Simulation summary

r2SCAN meta-GGA gives trigonal EuPa2O6 (europium protactinium oxide) (P-3m1, No. 164) a total spin moment of 7.00 μB per formula unit.
r2SCAN+rVV10 gives monoclinic ThZrSe2S2 (P21/m, No. 11) a total spin moment of 0.00 μB per formula unit.
r2SCAN meta-GGA predicts that tetragonal SrBe2N2 (strontium beryllium nitride) (I4/mcm, No. 140) has a total spin moment of 0.00 μB per formula unit.
DFT (PBEsol) predicts that tetragonal La5InS4 (lanthanum indium sulfide) (I4/m, No. 87) has a total spin moment of 0.00 μB per formula unit.
MVS gives tetragonal NpOs2Si2 (neptunium osmium silicide) (I4/mmm, No. 139) a total spin moment of 3.02 μB per formula unit.
PBE0 predicts that rhombohedral CaSiF6 (R-3, No. 148) has a total spin moment of 0.00 μB per formula unit.
DFT (PBE) gives cubic NbF3 (niobium fluoride) (Pm-3m, No. 221) a total spin moment of 0.00 μB per formula unit.
r2SCAN+U predicts that monoclinic CuCoF6 (copper cobalt fluoride) (C2/m, No. 12) has a total spin moment of 0.00 μB per formula unit.